Calculated properties

crystal	symmetry	method	result
tetragonal barium bismuth tantalate	I4/mmm	r²SCAN	unit cell volume 383.9 Å³; number of formula units Z 2
LiScS2	P-3m1	PET-OMAD-S (machine-learned potential)	cell volume 69.58 Å³; number of atoms in the cell 4
triclinic LuFe2O4	P1	r2SCAN+U	volume of the conventional unit cell 86.31 Å³; number of atoms in the cell 7; volume per atom 12.33 Å³
TiSnO4	C2/m	r2SCAN+rVV10	cell volume (Z = 4) 299.3 Å³; volume per atom 12.47 Å³
rhombohedral CsYS2	R-3m	PBEsol	volume of the conventional unit cell (hexagonal axes, 12 atoms) 335.8 Å³; volume per atom 27.99 Å³
hexagonal Zr2Mn3Ni	P6_3/mmc	r²SCAN	volume of the unit cell (Z = 2) 193.6 Å³
Ga4PSb3	Pmm2	PBE	unit cell volume (8 atoms) 220.0 Å³; volume per atom 27.50 Å³
tetragonal silica	I-42d	r²SCAN	volume of the conventional unit cell (Z = 4) 179.3 Å³; volume per atom 14.94 Å³
hcp tin	-	LAK	unit cell volume (2 atoms) 59.08 Å³; volume per atom 29.54 Å³
orthorhombic Li2SbTe	Amm2	rev-vdW-DF2	volume of the unit cell (Z = 2) 204.5 Å³
NbPtSi2	Pmmm	PBEsol	unit cell volume (Z = 1) 57.59 Å³; volume per atom 14.40 Å³
Ge2TeS	Pmc21	r2SCAN+D4	unit-cell volume (8 atoms) 201.4 Å³
tetragonal CsKHgTe	P4_222	PBEsol	cell volume 616.0 Å³; number of formula units Z 4
tetragonal La2CoO4	I4/mmm	PBE+U	cell volume 207.6 Å³; number of atoms in the cell 14
trigonal PtIr2	P-3m1	PET-OMAD-S (machine-learned potential)	volume of the unit cell 43.06 Å³; number of atoms in the cell 3; volume per atom 14.35 Å³
Zr2CN	Pm	LDA	unit cell volume (Z = 4) 192.0 Å³; volume per atom 12.00 Å³